Simulation summary

Calculations on Sn4Ir4Sr3 [#121] with vdW-DF-C09 yield a density of electronic states g(E) within roughly 0.4 eV on either side of the Fermi level of 0.479 states/eV per atom. Calculations on Ru2V5Ta5 [#47] (1:1 superlattice) with HISS yield a density of electronic states g(E) within roughly 0.4 eV on either side of the Fermi level of 0.589 states/eV per atom. With GGA-PBEsol, we obtain for a neutral germanium vacancy (V_{Ge}) in Ga2Ca3Ge2 [#71] (supercell of 35 atoms) a density of electronic states g(E) within roughly 0.4 eV on either side of the Fermi level of 0.388 states/eV per atom. With LAK, we obtain for GaLuY3B3 [#8] a density of electronic states g(E) within roughly 0.4 eV on either side of the Fermi level of 0.572 states/eV per atom.